{"formula": "SrCa5Ir2O12", "sg": "No. 1", "xc": "PBEsol", "remark": "doubtful", "magnetic moment [μB per formula unit]": 0.00}
{"formula": "Ba2Ca3Sb3", "sg": "No. 193", "xc": "PBE", "total magnetization per formula unit [Bohr magnetons]": 0.00}